DFT results

## Bi2ZnO4 (P4_2/mbc)
r2SCAN shifted to the HSE06 gap results
direct absorption onset at α = 1 μm⁻¹: 3.62 eV
theoretical E_onset − E_g: 0.04 eV
direct absorption onset at α = 10 μm⁻¹: 4.22 eV
direct optical absorption coefficient α at λ = 589 nm: 0.00 per μm
η_max of an ideal 0.5 μm thick solar cell (direct transitions only): 0.7 %

## Sc3Hf5P8 (R-3m)
r²SCAN results
Sc 3d partial density of states at the Fermi level per eV per Sc atom: 0.42
Hf 5d partial density of states at the Fermi level per eV per Hf atom: 0.63
P 3p partial density of states at the Fermi level per eV per P atom: 0.11